## cubic BeSe(110) with a cubic Ag(111) overlayer
r2SCAN+rVV10 results
minimum interfacial distance: 2.52 Å
interfacial dipole: -0.105 eV

## tetragonal PtS(100) with a tetragonal Pt2Si(101) overlayer
r2SCAN+rVV10 results
minimum interfacial distance: 2.29 Å
interfacial dipole: 0.19 eV

## Fm-3m Al(100) on Pnma YF3(010)
r2SCAN+rVV10 results
minimum interfacial distance: 2.00 Å
interfacial dipole: 0.880 eV

## monoclinic ZnV2O6(10-1) with a cubic LuMg(111) overlayer
r2SCAN+rVV10 results
minimum interfacial distance: 1.93 Å
interfacial dipole: -2.34 eV

## I41/amd Sn(100) on Pm-3m CsAu(110)
r2SCAN+rVV10 results
minimum interfacial distance: 2.76 Å
interfacial dipole: 1.53 eV

## C2/m CuAl(001) on P63/mmc K3P(10-10)
r2SCAN+rVV10 results
minimum interfacial distance: 2.22 Å
interfacial dipole: 2.64 eV

## Cmcm TiSi2(010) on Fm-3m TbTe(100)
r2SCAN+rVV10 results
minimum interfacial distance: 2.78 Å

## SiO2(110) [I-42d] with a hexagonal NbSe2(0001) overlayer
r2SCAN+rVV10 results
minimum interfacial distance: 1.82 Å
interfacial dipole: -1.40 eV

## Fd-3m YNi2(111) on R-3 CaPdF6(01-12)
r2SCAN+rVV10 results
minimum interfacial distance: 1.97 Å

## I-42d SiO2(100) on P-3m1 Ba3MgNb2O9(11-20)
r2SCAN+rVV10 results
minimum interfacial distance: 1.62 Å

## rhombohedral MoS2(0001) with a cubic HfIr3(111) overlayer
r2SCAN+rVV10 results
minimum interfacial distance: 2.32 Å
interfacial dipole: 0.168 eV

## tetragonal Zn3P2(001) with a cubic ZnGa2O4(100) overlayer
r2SCAN+rVV10 results
minimum interfacial distance: 1.90 Å

## P4/mmm TaRu(101) on Fm-3m PbTe(100)
r2SCAN+rVV10 results
minimum interfacial distance: 2.80 Å
interfacial dipole: 0.21 eV

## Fm-3m Co2FeAl(100) on P4/nmm BaHfN2(001)
r2SCAN+rVV10 results
minimum interfacial distance: 1.99 Å
interfacial dipole: 3.48 eV

## tetragonal NaMgAs(001) with a cubic HoHg(111) overlayer
r2SCAN+rVV10 results
minimum interfacial distance: 3.00 Å
interfacial dipole: 1.36 eV

## tetragonal SrO2(001) with a hexagonal WN(10-12) overlayer
r2SCAN+rVV10 results
minimum interfacial distance: 1.77 Å